Simulation summary

r²SCAN+rVV10 gives Al₅AgSe₈ (#111) (600 K) a median group velocity of heat-carrying phonons along the direction of highest thermal conductivity of 1.4 km/s and a median relaxation time of heat-carrying phonons along the highest-κ direction of 4.4 ps.